With DFT-r2SCAN, we obtain for Sr2PtN2 [I4/mmm] a mean phonon frequency ⟨ω⟩ for Sr atoms of 131 1/cm, a mean phonon frequency ⟨ω⟩ for Pt atoms of 110 1/cm and a mean phonon frequency ⟨ω⟩ for N atoms of 411 1/cm.
Calculations on Mg2TaMoO6 [R3] (at 300 K) with r²SCAN+U yield a 100 × F_cubic/F_harmonic at classical thermal displacements of 15, a percentage share of four-phonon interactions in the scattering of heat-conducting phonons of 4 and a wave-like tunneling share of κL in percent of 4.